Simulation summary

DFT-r2SCAN run on tetragonal Ca2MnPd3Sb4 (calcium manganese palladium antimonide) (space group P-4m2) finished: electric field gradient (EFG) V_zz at calcium nuclei = 0.88 ×10²¹ V/m², EFG asymmetry parameter η at the Ca site = 0.12, magnitude of the Ca quadrupole coupling constant = 0.865 MHz, highest ν_NQR(Ca) = 0.185 MHz, electric field gradient (EFG) V_zz at manganese nuclei = -0.04 ×10²¹ V/m²